Simulation summary

When a film of TiW (111) [bcc (111)] on Sm₂O₂Te (103) is calculated with r2SCAN+rVV10, the shortest distance across the interface is 1.91 angstrom and the interface dipole (ID) is 0.30 eV.
We ran r2SCAN+rVV10 on F-43m ZnS(110) on R-3m CuRhO2(10-14) and found that its shortest distance across the interface is 1.84 angstrom.
When a film of MgGeP₂ (101) on MgGeAs₂ (101), lattice match 2 is calculated with r2SCAN+rVV10, the minimum film–substrate interatomic distance is 2.44 angstrom.
We ran r2SCAN+rVV10 on a film of Hf (101̄0) on YN (100) and found that its shortest distance across the interface is 2.10 angstrom and its interface dipole (ID) is 1.32 eV.
We ran r2SCAN+rVV10 on a film of TiC (100) on InAs (100) and found that its shortest distance across the interface is 1.90 angstrom and its interface dipole (ID) is -0.44 eV.
We ran r2SCAN+rVV10 on a film of FePt (101) on IrF₃ (112̄0) and found that its shortest distance across the interface is 1.88 angstrom and its interface dipole (ID) is -2.51 eV.
When a film of Ti₂AlN (101̄0) on tetragonal GeO₂ (100) is calculated with r2SCAN+rVV10, the shortest distance across the interface is 1.78 angstrom and the interface dipole (ID) is -1.62 eV.
We ran r2SCAN+rVV10 on a film of Ir (100) on LaOCl (001) and found that its shortest distance across the interface is 2.38 angstrom and its interface dipole (ID) is 1.01 eV.
When a film of TaB₂ (101̄1) on cubic ZrO₂ (110), lattice match 2 is calculated with r2SCAN+rVV10, the shortest distance across the interface is 1.99 angstrom and the interface dipole (ID) is 1.83 eV.
When a film of VN (100) on In₄Se₃ (010) is calculated with r2SCAN+rVV10, the shortest distance across the interface is 2.55 angstrom and the interface dipole (ID) is -0.68 eV.
We ran r2SCAN+rVV10 on a film of Pd (111) on ZnGeO₃ (0001) and found that its shortest distance across the interface is 2.52 angstrom and its interface dipole (ID) is 0.56 eV.
When a film of trigonal GeO₂ (101̄1) on Bi₁₂GeO₂₀ (100) is calculated with r2SCAN+rVV10, the shortest distance across the interface is 1.73 angstrom.
We ran r2SCAN+rVV10 on a film of RbF (100) on Si (100), lattice match 2 and found that its shortest distance across the interface is 1.71 angstrom and its interface dipole (ID) is -2.46 eV.
We ran r2SCAN+rVV10 on a film of ScPt₃ (111) on SrMg₂N₂ (0001) and found that its shortest distance across the interface is 2.06 angstrom and its interface dipole (ID) is 2.11 eV.
We ran r2SCAN+rVV10 on a film of Ta (110) on Ca₃PN (110) and found that its shortest distance across the interface is 1.95 angstrom and its interface dipole (ID) is 4.13 eV.
When a film of PrCd (110) on CaS (100) is calculated with r2SCAN+rVV10, the shortest distance across the interface is 3.01 angstrom and the interface dipole (ID) is 0.992 eV.
When a film of ZnTe (100) on Si (100) is calculated with r2SCAN+rVV10, the shortest distance across the interface is 2.32 angstrom and the interface dipole (ID) is -0.671 eV.
When a film of GdSb (100) on HgCdTe₂ (001) [zincblende (100)] is calculated with r2SCAN+rVV10, the shortest distance across the interface is 3.07 angstrom and the interface dipole (ID) is -0.460 eV.
When a film of Cu (111) on PbTi₃O₇ (001) is calculated with r2SCAN+rVV10, the shortest distance across the interface is 1.99 angstrom and the interface dipole (ID) is 0.130 eV.
We ran r2SCAN+rVV10 on P6/mmm ScB2(10-11) on F-43m AlAs(110) and found that its shortest distance across the interface is 2.09 angstrom and its interface dipole (ID) is -0.808 eV.
We ran r2SCAN+rVV10 on a film of BaNb₄O₆ (001) on InSe (0001) (P6₃/mmc) and found that its shortest distance across the interface is 3.23 angstrom and its interface dipole (ID) is -2.95 eV.
We ran r2SCAN+rVV10 on a film of In (110) on TaAs (001) and found that its shortest distance across the interface is 3.01 angstrom and its ΔΦ (In relative to TaAs) is -0.166 eV.
When a film of Al (110) on BaBiO₃ (101̄) is calculated with r2SCAN+rVV10, the shortest distance across the interface is 1.73 angstrom and the interface dipole (ID) is -0.06 eV.
When a film of TaIr₃ (100) on FeSi (100) is calculated with r2SCAN+rVV10, the shortest distance across the interface is 2.22 angstrom and the interface dipole (ID) is 0.46 eV.